When Sc3LuS6 in C2/m, no. 12 is calculated with r²SCAN, the formation energy is -2.22 eV per atom.
We ran linear response in PBEsol on ZnCa3 in Cmcm, no. 63 and found that its electron-phonon coupling λ is 0.29.
We ran PBEsol on Na5SiP3O12 in R32, no. 155 and found that its static dielectric constant is 10.6.
We ran r2SCAN+rVV10 on Cu2O4Se in C2/m, no. 12 and found that its density is 4.54 g/cm³, its energy above competing phases is 80 meV/atom and its cohesive energy is 3.94 eV/atom.
We ran r2SCAN on Ga- and Sn-doped GeSi (10% Si, [Ga] = 10^20.44 cm⁻³, [Sn] = 10^20 cm⁻³) grown at 900 °C and found that its log10 of the holes per cm³ is 20.44 and its acceptor level is 0.0116 eV.
We ran HSE06 on CsS2O6F in P1, no. 1 and found that its theoretical band gap is 6.90 eV.
We ran DD-r2SCANH with spin-orbit coupling on CsPO3 in Pnma, no. 62 and found that its excess of the least direct gap over the band gap by DD-r2SCANH is 0.07 eV.
We ran PET-OMat-S (machine-learned potential) on AlBP2 in R3m, no. 160 (under uniaxial strain of +1% in the [11-20] direction) and found that its energy relative to the unstrained cell is 0.714 meV/atom and its uniaxial stress, positive in tension is 1.482 GPa.
When MgKSb in P4/nmm, no. 129 is calculated with PET-OMAD-S (machine-learned potential), the elastic constant C44 is 11.34 GPa, the Poisson's ratio (Hill average) is 0.240, the longitudinal speed of sound in a polycrystal is 3.580 km/s, the transverse speed of sound in a polycrystal is 2.093 km/s and the elastic Debye temperature is 219.8 K.
We ran r2SCAN+rVV10 with independent particles and HSE06's gap, where absorption reaches 1 per μm on Ba2CaMoO6 in Fm-3m (remark: 0.41 eV above the gap) and found that its photon energy at which absorption reaches 1 per μm is 3.89 eV.
We ran r2SCAN+rVV10 on ZrK2Te3 in Cmc2_1, no. 36 and found that its volume is 39.1 Å³ per atom.
When CoTiO5H3 in P1, no. 1 (compare: mixture) is calculated with PBEsol, the volume in PBEsol is 8.46 Å³ per atom and the formation energy in PBEsol is -1.667 eV per atom.
When cristobalite-type BPO4 ((100) in-plane biaxial strain of +3%, no out-of-plane cell relaxation) is calculated with r²SCAN (remark: doubtful), the shortest distance from P to its first shell of neighbours is 1.529 Å and the longest distance from P to its first shell of neighbours is 1.532 Å.
We ran r²SCAN on Co(OH)2 in C2/m and found that its volume is 8.0 Å³ per atom.
We ran r²SCAN on MgBaAsH in P3m1, no. 156 and found that its formation energy is -1.00 eV per atom.
We ran r²SCAN on CrSiP in C2/m, no. 12 and found that its density is 4.75 g/cm³ and its cohesive energy is 4.05 eV/atom.